DFT results

Na2Ti6C3O6 in C2/m, #12 by r2SCAN meta-GGA -> volume of the conventional unit cell (Z = 2) 375.7 Å³
In4ZnS3 in P2/c by PET-OMAD-S (machine-learned potential) -> volume of the conventional unit cell 348.0 Å³, number of formula units Z 2